With DFT (LDA), we obtain for Cs2K2ZnBi2 (R-3m, #166) a unit-cell volume (hexagonal axes) of 933.5 Å³ and a number of atoms in the cell of 21.
With MACE-MPA-0 (machine-learned potential), we obtain for caesium tungstate (I-42m, #121) a unit-cell volume (Z = 2) of 470.8 Å³.
With DFT (r2SCAN), we obtain for V3CSe3 (P2_1/m, #11) a unit-cell volume (Z = 2) of 231.8 Å³.
With r²SCAN+rVV10, we obtain for Ni2IrPt2AgAu (Cmmm, #65) a unit-cell volume of 396.8 Å³, a number of atoms in the cell of 28 and a volume per atom of 14.17 Å³.
Calculations on Tl8C4Te2SeS (R3m, #160) with DFT (PBEsol) yield a unit-cell volume (hexagonal axes) of 1199 Å³, a number of formula units Z of 3 and a volume per atom of 24.97 Å³.
With DFT (PBE), we obtain for Ba6N2BiSb (P-6m2, #187) a unit-cell volume (10 atoms) of 342.8 Å³.
Calculations on Zr4Ti2VBi (Amm2, #38) with DFT (r2SCAN) yield a unit-cell volume (Z = 2) of 329.1 Å³.
Calculations on Cs2PdC2 (P-3m1, #164) with MACE-MPA-0 (machine-learned potential) yield a unit-cell volume of 149.4 Å³ and a number of formula units Z of 1.